Q: What does HSE06 with spin–orbit coupling give for electrons in Ba3CaPdO6 in R-3c (remark: The electrons are so heavy that they may hop rather than move in bands, which the calculation assumes)?
A: The thermopower at room temperature for a doping level of 1e+18 cm⁻³ is -758 uV/K, the thermopower at room temperature for a doping level of 1e+19 cm⁻³ is -559 uV/K, the thermopower at room temperature for a doping level of 1e+20 cm⁻³ is -362 uV/K and the thermopower at room temperature for a doping level of 1e+21 cm⁻³ is -171 uV/K.

Q: What does r2SCAN+U give for NbVF6 in P-1, #2?
A: The upper limit of the phonon spectrum is 635 1/cm, the zone-center wavenumber ν_LO of the highest longitudinal mode is 635 1/cm, the centroid of the phonon DOS is 274 1/cm, the equivalent Debye temperature for the first phonon frequency moment is 525 K, the largest phonon DOS gap is 19 1/cm and the energy of zero-point lattice vibrations is 50.9 meV atom⁻¹.

Q: What does r2SCAN+U give for Cu2PtO5 in C2/c, #15?
A: The largest sphere-integrated spin magnetic moment is 0.87 Bohr magnetons and the energy change from the most favourable altermagnetic order to the most favourable competing order is -51 meV per magnetic atom.

Q: What does RPBE give for the (211) surface plane of Mn4Ir7Ge6 in Im-3m, #229 (slab: large)?
A: The hydrogen adsorption energy calculated with the RPBE functional is -0.57 eV.